Computed values

When trigonal La9Co2Pb3(0001) (space group P-3m1) (without spin polarization) is calculated with r²SCAN, the specific surface energy is 0.62 J m⁻².

When KPuI6 (space group R-3) is calculated with HSE, the computed band gap is 0.54 eV.

We ran r²SCAN on Cs3AmSb2O6 (space group P-3m1) and found that its ab-plane effective electron mass is 2.5 m_0 and its electron effective mass along c is 5.4 m_0.

When a neutral N interstitial in orthorhombic CaAu2Zn5 (space group Immm) (24-atom simulation cell, with respect to the elemental phases) is calculated with GGA-PBEsol, the energy of formation is 0.67 eV.

We ran r²SCAN+rVV10 on monoclinic (H3O)Sc(H5O2)F5·2H2O (space group Pc) and found that its average Sc Bader charge is 2.25 e, its average O Bader charge is -1.26 e, its average H Bader charge is 0.66 e and its average F Bader charge is -0.78 e.

When orthorhombic PbInBr2Cl (space group Cmcm) is calculated with r²SCAN+rVV10, the energy above the convex hull is 39 meV/atom, the atomization energy per atom is 3.03 eV/atom, the crystallographic density D_x is 5.30 g cm⁻³ and the formation energy with SOC is -0.962 eV/atom.

We ran r²SCAN on CsCl-type LaHg(100) (top layer a half layer of Hg, then La) and found that its vertical relaxation of surface mercury (negative towards the centre of the slab) is -0.16 Å.

We ran r²SCAN+D4, with independent particles on Y2C electride (space group R-3m) and found that its film extinction coefficient at 248 nm is 1.30 and its 248 nm refractive index (RI) of the film is 1.86.

We ran HSE06+BSE on monoclinic Rb3LaI6 (space group C2/m) (remark: doubtful) and found that its E_b (lowest direct exciton) is 1.560 eV, its optical gap (lowest bright exciton) is 3.664 eV and its BSE refractive index at 589 nm is 1.984.

We ran r²SCAN with spin–orbit coupling on holes in tetragonal ordered ZnTe0.2Se0.8 (space group I-4m2) and found that its maximum S²σ/τ at room temperature is 12 ×10¹⁰ W/(m K² s), its maximum S²σ/τ at 600 K is 32 ×10¹⁰ W/(m K² s) and its maximum S²σ/τ at 900 K is 48 ×10¹⁰ W/(m K² s).

When monoclinic Sn2WO5 (space group P2_1/c) (temperature: 600 K) is calculated with r²SCAN+rVV10, the 50% thermal conductivity accumulation frequency at 100 nm grain size is 33 1/cm and the 90% thermal conductivity accumulation frequency at 100 nm grain size is 338 1/cm.

We ran r²SCAN on monoclinic Ba2Hf3O8 (space group C2/m) (temperature: 600 K) and found that its intragrain lattice thermal conductivity along a for a grain size of 100 nm is 1.6 W/m-K, its lattice thermal conductivity κ_L of an individual 100 nm crystallite along the b axis is 2.3 W/m-K and its intragrain lattice thermal conductivity along c for a grain size of 100 nm is 2.6 W/m-K.

When monoclinic SrPd(PO4)2 (space group C2/c) is calculated with r²SCAN, the energy above the convex hull is 4 meV/atom, the atomization energy per atom is 5.11 eV/atom and the crystallographic density D_x is 4.18 g cm⁻³.

When rhombohedral Sc3N2 (space group R-3m) is calculated with HSE, the minimum optical phonon frequency ω_min at the Γ point (imaginary modes negative) is 132.8 1/cm.

When CH6CdCl3N3 (space group Pnma) is calculated with r²SCAN+rVV10, the first-neighbor distance r(N–H) is 1.01 Å, the first-neighbor distance r(C–N) is 1.33 Å, the first-neighbor distance r(H–Cl) is 2.29 Å and the first-neighbor distance r(Cd–Cl) is 2.63 Å.

When Na4BaP2 (space group R-3m) is calculated with r²SCAN+rVV10, the EFG V_zz (Ba) is 1.57 ×10²¹ V/m², the EFG asymmetry (Ba) is 0.00, the magnitude of e²qQ/h at the Ba site is 8.98 MHz, the highest NQR transition frequency for Ba is 4.49 MHz, the EFG V_zz (P) is 1.07 ×10²¹ V/m² and the EFG asymmetry (P) is 0.00.

When trigonal Cs2OsF6 (space group P-3m1) is calculated with r²SCAN, the magnetic moment is 0.00 μB/atom.

We ran GGA-PBEsol on Cs2TeI6 (space group Fm-3m) and found that its speed of sound (longitudinal, polycrystalline) is 2.006 km/s, its polycrystalline transverse sound velocity is 1.106 km/s and its Debye temperature (elastic) is 104.4 K.

We ran r²SCAN+rVV10 on Au2Bi2Sb (space group R-3m) and found that its colour parameter L* is 95, its a* value is 0.00, its b* is 0.00 and its CIELAB chroma C* is 0.00.

When tetragonal Ce2FeIr3Si4 (space group P-4m2) is calculated with r²SCAN, the magnetic moment is 0.00 μB/atom.

When Fm-3m Pt(100) on P4/mmm MnPt(001), fit 2 is calculated with r²SCAN+rVV10, the ideal work of separation is 6.03 J m⁻², the d_min (film–substrate) is 2.66 Å and the contact potential across the interface is 1.29 eV.

When orthorhombic Cs2SrBr3Cl (space group Immm) is calculated with r²SCAN+rVV10, the formation energy from the elements is -2.29 eV/atom.

When orthorhombic BaIr2Al5 (space group Immm) is calculated with r²SCAN, the bare conduction-electron plasma energy E_p is 4.24 eV, the minimum Drude plasma frequency over polarization directions is 2.99 eV, the lowest-energy plasmon is 13.15 eV, the plasmonic quality factor −ε_1/ε_2 at 633 nm is 0.31, the solar absorptance α_s (opaque) is 46 % and the visible light transmittance of a 10 nm film is 44 %.

When tetragonal Cs2CaCuCl6 (space group I4/mmm) is calculated with r²SCAN+rVV10 shifted to the HSE06 gap, the refractive index extrapolated to infinite wavelength is 1.76, the electronic dielectric constant is 3.09, the optical constant n at 589 nm is 1.81, the birefringence in the long-wavelength limit is 0.038, the optical anisotropy Δn (589 nm) is 0.046 and the threshold energy for direct absorption of 1 per micrometer is 2.62 eV.